Formula; Space group; Theory; Remark; Result; experiment
BaCl4Zn; Pbcn; r2SCAN+rVV10; -; "ρ 3.42 g cm⁻³; E_hull (compound itself excluded from the hull) -2 meV atom⁻¹; cohesive energy 3.76 eV/atom"; -
Ga4O5; Pnma; r²SCAN; -; "ρ 4.67 g cm⁻³; E_hull (compound itself excluded from the hull) 57 meV atom⁻¹; cohesive energy 4.73 eV/atom"; -
amorphous Si80B20 oxide; -; r2SCAN+rVV10; a learned potential made the glass; "mass density 2.117 g cm⁻³; E 52.419 GPa; mean number of nearest neighbours around a cation 3.803; average bond length 1.579 angstrom; formation energy E_f -2.880 eV/atom"; -
Co2Sb2Se5; Pmn2_1; r2SCAN+rVV10; -; "ρ 6.59 g cm⁻³; E_hull (compound itself excluded from the hull) 38 meV atom⁻¹; cohesive energy 3.52 eV/atom; total density of states (TDOS) at EF 0.17 per eV per atom"; -
Pt3Te2; Cmcm; r²SCAN; -; "ρ 13.99 g cm⁻³; E_hull (compound itself excluded from the hull) 238 meV atom⁻¹; cohesive energy 4.38 eV/atom; total density of states (TDOS) at EF 0.44 per eV per atom"; -
RbNaLu2O4; P63/mmc; r²SCAN; -; "ρ 7.43 g cm⁻³; E_hull (compound itself excluded from the hull) 4 meV atom⁻¹; cohesive energy 5.73 eV/atom"; -
B3I2N3; Cm; r2SCAN+rVV10; -; "ρ 3.91 g cm⁻³; cohesive energy 5.54 eV/atom"; -
melt-quenched amorphous Zr72N28; -; r²SCAN; a learned potential made the glass; "mass density 6.425 g cm⁻³; mean coordination 10.7; average bond length 2.932 angstrom; formation energy E_f -0.873 eV/atom"; -
Ca2InGa2Si3O12F; P21/m; r²SCAN; -; "ρ 4.29 g cm⁻³; E_hull (compound itself excluded from the hull) 27 meV atom⁻¹; cohesive energy 5.74 eV/atom"; -
AsBaCa2CsSi; P4/nmm; r²SCAN; -; "ρ 3.54 g cm⁻³; E_hull (compound itself excluded from the hull) 30 meV atom⁻¹; cohesive energy 3.20 eV/atom"; -
melt-quenched amorphous Hf0.62Y0.2Mg0.18O1.047N0.449; -; r2SCAN+rVV10; a learned potential made the glass; mass density 7.98 g cm⁻³; -
melt-quenched amorphous Ge35As17Te48; -; r2SCAN+rVV10; a learned potential made the glass; mass density 5.35 g cm⁻³; -
Bi2TeSe6; R-3m; r2SCAN+rVV10; -; "ρ 6.81 g cm⁻³; E_hull (compound itself excluded from the hull) 136 meV atom⁻¹; cohesive energy 2.76 eV/atom; total density of states (TDOS) at EF 0.48 per eV per atom"; -
Au2HfPtSr; Cmcm; r²SCAN; -; "ρ 12.82 g cm⁻³; E_hull (compound itself excluded from the hull) 128 meV atom⁻¹; cohesive energy 4.97 eV/atom; total density of states (TDOS) at EF 0.57 per eV per atom"; -
Ir2Si; P-62m; r²SCAN; -; "ρ 16.43 g cm⁻³; average nearest-neighbor distance 2.355 angstrom; lattice parameter a 6.177 angstrom; lattice constant c 3.786 angstrom; average first-shell bond length around the Ir site 2.724 angstrom"; Ir2Si (Pnma): density 17.066 g/cm³ (X-ray)
CLa8Ru2; C2/m; r²SCAN; -; ρ 6.49 g cm⁻³; -
B3C2Nb4; Cmcm; r²SCAN; -; "ρ 7.42 g cm⁻³; E_hull (compound itself excluded from the hull) -2 meV atom⁻¹; cohesive energy 7.38 eV/atom; total density of states (TDOS) at EF 0.18 per eV per atom"; -
amorphous Al74Zr14Hf12 oxynitride with 50% N; -; r2SCAN+rVV10; a learned potential made the glass; "mass density 4.547 g cm⁻³; E 178.563 GPa; mean number of nearest neighbours around a cation 4.591; average bond length 1.949 angstrom; formation energy E_f -2.329 eV/atom"; -
Cr2Se2S; C2/c; r2SCAN+rVV10; -; "ρ 5.21 g cm⁻³; E_hull (compound itself excluded from the hull) 12 meV atom⁻¹; cohesive energy 4.09 eV/atom"; -
Cd2Cu3Si; P6_3/mmc; r²SCAN; -; "ρ 8.402 g cm⁻³; average nearest-neighbor distance 2.584 angstrom; lattice parameter a 5.084 angstrom; lattice constant c 7.834 angstrom; mean bond length at the Cd site for 16-fold coordination 2.957 angstrom"; -
RbHgI3; P4/mmm; r2SCAN+rVV10; -; "ρ 5.66 g cm⁻³; E_hull (compound itself excluded from the hull) 25 meV atom⁻¹; cohesive energy 2.06 eV/atom"; -
AlAu3Zn2; Cmmm; r²SCAN; -; ρ 13.2 g cm⁻³; -
Co6Ge6Ti; P6/mmm; r²SCAN; -; "ρ 8.50 g cm⁻³; E_hull (compound itself excluded from the hull) 76 meV atom⁻¹; cohesive energy 4.48 eV/atom; total density of states (TDOS) at EF 0.40 per eV per atom"; -
AuBi4Mo2O16Re; P1; r²SCAN; -; "ρ 7.98 g cm⁻³; E_hull (compound itself excluded from the hull) 32 meV atom⁻¹; cohesive energy 4.80 eV/atom"; -